ZrPd<sub>3</sub> (space group #221), at the lattice parameters of TiPd<sub>3</sub>
functional: PET-OMat-S (machine-learned potential)
lowest zone-centre optic mode frequency (negative when imaginary): 161.1 cm⁻¹

RbKZnS (space group #216)
functional: AM05+U
remark: doubtful
average electron effective mass: 0.43 mₑ